Zr6TiV3Ag2 (I4mm) by GGA-PBEsol (remark: doubtful) -> conventional cell volume 445.8 Å³, number of atoms in the cell 24